Formula, Symmetry, Functional, Result, observed
Hf2NSn, "R3m, rhombohedral", r2SCAN, energy above hull 70 meV/atom; cohesive energy 6.28 eV/atom; states at Fermi level 0.33 per eV per atom; unenhanced Sommerfeld coefficient 3.16 mJ/(mol K²); density 12.24 g/cm³; formation energy with spin-orbit coupling -1.087 eV/atom, -
Mn7Ru6, C2, r2SCAN, energy above hull 209 meV/atom; cohesive energy 4.56 eV/atom; states at Fermi level 0.62 per eV per atom; unenhanced Sommerfeld coefficient 19.1 mJ/(mol K²); density 9.56 g/cm³, -
Ni2VZn, "P4/mmm, tetragonal", r2SCAN, energy above hull 5 meV/atom; cohesive energy 4.09 eV/atom; states at Fermi level 0.59 per eV per atom; unenhanced Sommerfeld coefficient 5.56 mJ/(mol K²); density 8.38 g/cm³, -
NSnV3, "Cmcm, orthorhombic", r2SCAN, energy above hull 104 meV/atom; cohesive energy 5.02 eV/atom; states at Fermi level 0.48 per eV per atom; unenhanced Sommerfeld coefficient 5.60 mJ/(mol K²); density 6.88 g/cm³; formation energy with spin-orbit coupling -0.604 eV/atom, -
Ag2Al7Ca2Sr, "R-3m, rhombohedral", r2SCAN, energy above hull 0.0 meV/atom; cohesive energy 3.41 eV/atom; states at Fermi level 0.38 per eV per atom; unenhanced Sommerfeld coefficient 10.8 mJ/(mol K²); density 3.83 g/cm³, -
BFe4Zr, "P6/mmm, hexagonal", r2SCAN, energy above hull 140 meV/atom; cohesive energy 5.27 eV/atom; states at Fermi level 0.53 per eV per atom; unenhanced Sommerfeld coefficient 7.44 mJ/(mol K²); density 7.33 g/cm³, -
TiZn6Zr5, "Cmmm, orthorhombic", r2SCAN, energy above hull 15 meV/atom; cohesive energy 3.79 eV/atom; states at Fermi level 0.18 per eV per atom; unenhanced Sommerfeld coefficient 5.2 mJ/(mol K²); density 6.95 g/cm³, -
V6WSi, Pm-3, r2SCAN, energy above hull 55 meV/atom; cohesive energy 5.31 eV/atom; states at Fermi level 0.64 per eV per atom; unenhanced Sommerfeld coefficient 12.08 mJ/(mol K²); density 7.98 g/cm³; formation energy with spin-orbit coupling -0.230 eV/atom, -
Ca2LaSr3Te6, "C2/m, monoclinic", r2SCAN+rVV10, energy above hull 28 meV/atom; cohesive energy 4.40 eV/atom; states at Fermi level 0.23 per eV per atom; unenhanced Sommerfeld coefficient 6.6 mJ/(mol K²); density 4.99 g/cm³; formation energy with spin-orbit coupling -1.933 eV/atom, -
A7 P, R-3m, r2SCAN+rVV10, energy above hull 59 meV/atom; cohesive energy 3.49 eV/atom; states at Fermi level 0.13 per eV per atom; unenhanced Sommerfeld coefficient 0.30 mJ/(mol K²); density 3.26 g/cm³, "P (phase not stated): cohesive energy = 79.2 kcal/mol (298 K), density = 1.82 g/cm³ (300 K)"
C6TaZr5, "C2/m, monoclinic", r2SCAN, energy above hull 0.0 meV/atom; cohesive energy 7.82 eV/atom; states at Fermi level 0.17 per eV per atom; unenhanced Sommerfeld coefficient 4.9 mJ/(mol K²); density 7.74 g/cm³; formation energy with spin-orbit coupling -0.978 eV/atom, -
RhSiSr2, "Amm2, orthorhombic", r2SCAN, energy above hull 83 meV/atom; cohesive energy 3.98 eV/atom; states at Fermi level 0.46 per eV per atom; unenhanced Sommerfeld coefficient 4.32 mJ/(mol K²); density 4.56 g/cm³, -
Sr2AuGa3Al4, P-4m2, r2SCAN, energy above hull 30 meV/atom; cohesive energy 3.47 eV/atom; states at Fermi level 0.25 per eV per atom; unenhanced Sommerfeld coefficient 6.0 mJ/(mol K²); density 5.44 g/cm³; formation energy with spin-orbit coupling -0.484 eV/atom, -
LaWGe3, P63/mmc, r2SCAN, energy above hull 61 meV/atom; cohesive energy 5.10 eV/atom; states at Fermi level 0.26 per eV per atom; unenhanced Sommerfeld coefficient 3.05 mJ/(mol K²); density 9.06 g/cm³; formation energy with spin-orbit coupling -0.389 eV/atom, -
Al4Ba2CuPd, "Amm2, orthorhombic", r2SCAN, energy above hull 0.0 meV/atom; cohesive energy 3.79 eV/atom; states at Fermi level 0.48 per eV per atom; unenhanced Sommerfeld coefficient 9.12 mJ/(mol K²); density 4.73 g/cm³, -
MnPt6Ti5, "Immm, orthorhombic", r2SCAN, energy above hull 19 meV/atom; cohesive energy 6.01 eV/atom; states at Fermi level 0.53 per eV per atom; unenhanced Sommerfeld coefficient 15.1 mJ/(mol K²); density 13.31 g/cm³; formation energy with spin-orbit coupling -0.935 eV/atom, -
Al4Ni2PtRu, "R-3m, rhombohedral", r2SCAN, energy above hull 70 meV/atom; cohesive energy 5.23 eV/atom; states at Fermi level 0.64 per eV per atom; unenhanced Sommerfeld coefficient 12.16 mJ/(mol K²); density 8.40 g/cm³; formation energy with spin-orbit coupling -0.765 eV/atom, -
Ba2AgGa3Al4, P-4m2, r2SCAN, energy above hull 30 meV/atom; cohesive energy 3.36 eV/atom; states at Fermi level 0.35 per eV per atom; unenhanced Sommerfeld coefficient 8.2 mJ/(mol K²); density 5.09 g/cm³, -
Au2CaSn, "P6_3/mmc, hexagonal", r2SCAN, energy above hull 20 meV/atom; cohesive energy 3.67 eV/atom; states at Fermi level 0.46 per eV per atom; unenhanced Sommerfeld coefficient 4.36 mJ/(mol K²); density 10.21 g/cm³; formation energy with spin-orbit coupling -0.619 eV/atom, -
CrGa2U, "P2_1/m, monoclinic", r2SCAN, energy above hull 96 meV/atom; cohesive energy 3.85 eV/atom; states at Fermi level 0.34 per eV per atom; unenhanced Sommerfeld coefficient 3.24 mJ/(mol K²); density 10.49 g/cm³; formation energy with spin-orbit coupling -0.189 eV/atom, -
FeGe2Y2, "C2/m, monoclinic", r2SCAN, energy above hull 56 meV/atom; cohesive energy 4.86 eV/atom; states at Fermi level 0.48 per eV per atom; unenhanced Sommerfeld coefficient 5.70 mJ/(mol K²); density 6.17 g/cm³, -
AlH4Th2, "I4/mcm, tetragonal", r2SCAN, energy above hull 43 meV/atom; cohesive energy 4.05 eV/atom; states at Fermi level 0.21 per eV per atom; unenhanced Sommerfeld coefficient 3.50 mJ/(mol K²); density 8.66 g/cm³; formation energy with spin-orbit coupling -0.512 eV/atom, -
GaPt4Ti5, "P4/mmm, tetragonal", r2SCAN, energy above hull 26 meV/atom; cohesive energy 5.79 eV/atom; states at Fermi level 0.54 per eV per atom; unenhanced Sommerfeld coefficient 12.6 mJ/(mol K²); density 11.71 g/cm³; formation energy with spin-orbit coupling -0.888 eV/atom, -
Ba3Rh2Sn4, "C2/m, monoclinic", r2SCAN, energy above hull 59 meV/atom; cohesive energy 4.02 eV/atom; states at Fermi level 0.54 per eV per atom; unenhanced Sommerfeld coefficient 11.43 mJ/(mol K²); density 6.69 g/cm³; formation energy with spin-orbit coupling -0.686 eV/atom, -
AuBa5, "Cm, monoclinic", r2SCAN, energy above hull 29 meV/atom; cohesive energy 2.53 eV/atom; states at Fermi level 0.51 per eV per atom; unenhanced Sommerfeld coefficient 7.20 mJ/(mol K²); density 4.24 g/cm³; formation energy with spin-orbit coupling -0.259 eV/atom, -
CuMnPt6, "P4/mmm, tetragonal", r2SCAN, energy above hull 1 meV/atom; cohesive energy 5.48 eV/atom; states at Fermi level 0.81 per eV per atom; unenhanced Sommerfeld coefficient 15.20 mJ/(mol K²); density 18.22 g/cm³; formation energy with spin-orbit coupling -0.307 eV/atom, -
W2Rh9Cu, P4/mmm, r2SCAN, energy above hull 12 meV/atom; cohesive energy 5.92 eV/atom; states at Fermi level 0.60 per eV per atom; unenhanced Sommerfeld coefficient 17.0 mJ/(mol K²); density 13.56 g/cm³; formation energy with spin-orbit coupling -0.179 eV/atom, -
CaCuMg4, "Pmma, orthorhombic", r2SCAN, energy above hull 25 meV/atom; cohesive energy 2.22 eV/atom; states at Fermi level 0.41 per eV per atom; unenhanced Sommerfeld coefficient 5.82 mJ/(mol K²); density 2.40 g/cm³, -
AsB2Nb4Sn, "P-6m2, hexagonal", r2SCAN, energy above hull 42 meV/atom; cohesive energy 6.17 eV/atom; states at Fermi level 0.36 per eV per atom; unenhanced Sommerfeld coefficient 6.80 mJ/(mol K²); density 7.76 g/cm³; formation energy with spin-orbit coupling -0.646 eV/atom, -
Ce3Li3MnSe8, "R-3m, rhombohedral", r2SCAN, energy above hull 56 meV/atom; cohesive energy 4.31 eV/atom; states at Fermi level 1.04 per eV per atom; unenhanced Sommerfeld coefficient 36.9 mJ/(mol K²); density 4.97 g/cm³, -
Ba2Pd2Au15, R-3m, r2SCAN, energy above hull 19 meV/atom; cohesive energy 3.67 eV/atom; states at Fermi level 0.28 per eV per atom; unenhanced Sommerfeld coefficient 12.3 mJ/(mol K²); density 14.98 g/cm³; formation energy with spin-orbit coupling -0.330 eV/atom, -
B4NbV2, "Immm, orthorhombic", r2SCAN, energy above hull 13 meV/atom; cohesive energy 6.64 eV/atom; states at Fermi level 0.37 per eV per atom; unenhanced Sommerfeld coefficient 6.02 mJ/(mol K²); density 6.19 g/cm³, -